Computed values

- BaNi2S4 in P21/m: DFT-r2SCAN B/G ratio 2.09, P-wave velocity VP 4.53 km s⁻¹, transverse speed of sound 2.45 km s⁻¹, mean acoustic wave velocity 2.73 km s⁻¹, Debye temperature (ΘD) 298 K, κ_min 0.70 W/(m·K)
- Mo2Sb2O11 in R-3m, no. 166: r2SCAN+rVV10 B/G ratio 1.78, P-wave velocity VP 4.62 km s⁻¹, transverse speed of sound 2.62 km s⁻¹, mean acoustic wave velocity 2.91 km s⁻¹, Debye temperature (ΘD) 352 K, κ_min 0.90 W/(m·K)
- SnIn2CdAs4 in I-42m, no. 121: r2SCAN+rVV10 B/G ratio 2.19, P-wave velocity VP 4.10 km s⁻¹, transverse speed of sound 2.19 km s⁻¹, mean acoustic wave velocity 2.44 km s⁻¹, Debye temperature (ΘD) 239 K, κ_min 0.51 W/(m·K)
- TiZrSc in P-3m1, no. 164: DFT-r2SCAN (remark: metallic, and in good metals electrons carry most of the heat) B/G ratio 2.03, P-wave velocity VP 5.41 km s⁻¹, transverse speed of sound 2.95 km s⁻¹, mean acoustic wave velocity 3.29 km s⁻¹, Debye temperature (ΘD) 351 K, κ_min 0.81 W/(m·K)
- Ga4AuNiY2 in Amm2, no. 38: DFT-r2SCAN (remark: metallic, and in good metals electrons carry most of the heat) B/G ratio 1.70, P-wave velocity VP 4.75 km s⁻¹, transverse speed of sound 2.73 km s⁻¹, mean acoustic wave velocity 3.03 km s⁻¹, Debye temperature (ΘD) 344 K, κ_min 0.83 W/(m·K)
- Ti8ON3 in C2/m, no. 12: DFT-r2SCAN (remark: metallic, and in good metals electrons carry most of the heat) B/G ratio 2.30, P-wave velocity VP 7.79 km s⁻¹, transverse speed of sound 4.08 km s⁻¹, mean acoustic wave velocity 4.57 km s⁻¹, Debye temperature (ΘD) 590 K, κ_min 1.7 W/(m·K)
- MnCr2F8 in I-42m: r2SCAN+U B/G ratio 2.84, P-wave velocity VP 6.28 km s⁻¹, transverse speed of sound 3.08 km s⁻¹, mean acoustic wave velocity 3.45 km s⁻¹, Debye temperature (ΘD) 460 K, κ_min 1.4 W/(m·K)
- SnLa12Ge4S28 in P1, no. 1: DFT-r2SCAN B/G ratio 2.06, P-wave velocity VP 4.76 km s⁻¹, transverse speed of sound 2.58 km s⁻¹, mean acoustic wave velocity 2.88 km s⁻¹, Debye temperature (ΘD) 296 K, κ_min 0.66 W/(m·K)